Crystal	Symmetry	Theory	Remark	Magnetic moment [μB/formula unit]
ScPuO4	P2/c	r2SCAN	-	3.0
Cr₃Te₅	Pm3̄m	SCAN	-	12.20
ThGeO4	I41/a	r2SCAN+rVV10	-	0.00
BiCuOI₂	P4/nmm	rev-vdW-DF2	-	0.00
Li₂Cu₃(SeO₃)₂(SeO₄)₂	C2/c	r2SCAN	-	0.00
FeMo₂	P3̄m1	PW91	another spin order may be lower	2.55
Mn₂CdZn	P4/mmm	LDA (VWN)	another spin order may be lower	6.34
CsSb₂Cl₇	Pnma	r2SCAN	-	0.00